DFT results

formula, space group, case, method, relative energy E_rel (reference: Cmmm ordering) [meV/atom]
ordered Ba0.25Ca0.75S, Cmmm, atomic ordering with P-1 symmetry, DFT (r2SCAN), -0.005